At the PET-OMat-S (machine-learned potential) level, HfZr₅N₆ (hafnium zirconium nitride) [#123] shows an elastic tensor component C44 of 100.6 GPa, a Voigt-Reuss-Hill Poisson ratio ν_VRH of 0.271, a longitudinal sound speed in the polycrystalline material of 7.056 km s⁻¹, a transverse elastic wave velocity in the polycrystal of 3.953 km s⁻¹ and a Debye temperature from elastic constants of 571.3 K.
According to PET-OMAD-S+D3(BJ) (machine-learned potential), BiAlSe₃ (bismuth aluminum selenide) [#160] has an elastic tensor component C44 of 24.35 GPa and a Voigt-Reuss-Hill Poisson ratio ν_VRH of 0.287.